Calculated properties

| Formula | Symmetry | System | Functional | Result |
|---|---|---|---|---|
| B2 ruthenium aluminide | Pm-3m | -0.8% [110] uniaxial strain | PW91 | density of states within about 0.2 eV of the Fermi energy 0.770 states/eV per atom; average electron speed at the Fermi level 5.681 10⁵ m/s |
| B1 zinc telluride | - | - | RPBE | density of states within about 0.2 eV of the Fermi energy 0.472 states/eV per atom; average electron speed at the Fermi level 6.468 10⁵ m/s |
| LiAg | Pm-3m | fixed MgAg cell | PBE+D3(BJ) | density of states within about 0.2 eV of the Fermi energy 0.296 states/eV per atom; orientationally averaged unscreened plasma frequency 6.981 eV; direction-averaged ρλ 11.02 10⁻¹⁶ Ω m² |
| hcp hafnium | - | - | WC | density of states within about 0.2 eV of the Fermi energy 0.799 states/eV per atom; average electron speed at the Fermi level 3.518 10⁵ m/s |